At the r2SCAN level, tetragonal TlSr$_2$YCu$_2$O$_7$ (P4/mmm) shows a net magnetisation of 0.00 μB per formula unit.

According to r2SCAN, orthorhombic LaLuS$_3$ (Pnma) has a total spin moment of 0.00 μB per formula unit.

At the r2SCAN level, hexagonal Zr$_2$BeBN (P6$_3$/mmc) shows a total magnetic moment of 0.00 μB/formula unit.

At the BLYP level, rhombohedral CdMnSe$_2$ (R3m) (remark: not the ground state) shows a magnetic moment per formula unit of 5.0 μB.

At the r2SCAN level, monoclinic Sn$_3$GeO$_5$ (P2$_1$) shows a net moment per formula unit of 0.00 μB.

At the r2SCAN level, Sc5Zn4Al (P4/mmm) shows a net moment per formula unit of 0.00 μB.

According to r2SCAN, RaBa2PbTe4 (Cmmm) has a net moment per formula unit of 0.00 μB.

According to r2SCAN, Y3Au3Bi4 (I-43d) has a net moment of 0.00 μB/formula unit.

At the r2SCAN level, PaRh6GeAs3 (No. 187) shows a magnetic moment per formula unit of 0.00 μB.

According to r2SCAN, triclinic Ta$_9$Zn$_2$ (P-1) has a net magnetic moment of 0.00 μB/formula unit.

According to rev-vdW-DF2, PbSb2B6N6Te (P3) has a total spin moment of 0.00 μB/formula unit.

According to r²SCAN+rVV10, monoclinic YC$_3$N$_5$ (P2$_1$/m) has a total spin moment per formula unit of 0.00 μB.

According to r2SCAN, tetragonal Ta$_3$Mn (P4/mmm) has a total magnetic moment of 0.00 μB per formula unit.

According to PBE0, TlCa15ScSi7O32 (Pm) has a total magnetization per formula unit of 0.00 μB.

According to mBEEF, monoclinic TiVO$_4$ (P2$_1$/m) has a magnetic moment per formula unit of 1.00 μB.

At the r²SCAN+rVV10 level, NaPb2PuCl8 (P2/m) shows a total magnetic moment of 5.00 μB per formula unit.

According to SCAN+rVV10, monoclinic MgV$_2$Cl$_6$ (C2/m) (remark: not the ground state) has a magnetic moment of 6.00 μB/formula unit.

According to r²SCAN+U, monoclinic SrCa$_5$Mn$_4$Ga$_2$O$_{16}$ (Pm) has a magnetic moment per formula unit of 14.0 μB.

According to r2SCAN, monoclinic Sc$_8$Ni$_2$Al (C2/m) has a total magnetic moment per formula unit of 0.00 μB.

According to r2SCAN, orthorhombic RbCuHfSe$_3$ (Cmcm) has a magnetic moment of 0.00 μB/formula unit.

At the PBEsol level, tetragonal Fe$_2$MnB$_2$ (P4/mbm) shows a total spin moment of 4.64 μB per formula unit.

According to r²SCAN+U, orthorhombic CoCrMoO$_4$ (Imma) has a magnetic moment of 0.00 μB/formula unit.

At the r2SCAN level, monoclinic Ba$_2$Mn$_2$P$_2$N (C2/m) shows a total spin moment of 0.00 μB/formula unit.

At the r2SCAN level, tetragonal Co$_4$PdAl$_5$ (P4/mmm) shows a magnetic moment per formula unit of 0.00 μB.

According to r²SCAN+rVV10, tetragonal MgBeSe$_2$ (I-42d) has a magnetic moment of 0.00 μB/formula unit.

According to r²SCAN+rVV10, tetragonal BaMnBiF (P4/nmm) has a magnetic moment of 0.00 μB/formula unit.

According to r²SCAN+rVV10, trigonal YScSCl$_2$ (P3m1) has a magnetic moment of 0.00 μB per formula unit.

According to PBEsol, monoclinic Co$_5$Rh (Cm) has a net magnetic moment of 8.67 μB/formula unit.

At the HSEsol level, orthorhombic K$_2$MgH$_4$ (Pnma) shows a magnetic moment per formula unit of 0.00 μB.

According to r2SCAN, monoclinic HfVN$_3$ (C2/c) has a magnetic moment per formula unit of 0.00 μB.

According to vdW-DF-C09, rhombohedral CoPtF$_6$ (R-3) has a total magnetic moment of 3.00 μB per formula unit.

According to r2SCAN, cubic MgTiRh$_2$ (Fm-3m) has a net moment per formula unit of 0.00 μB.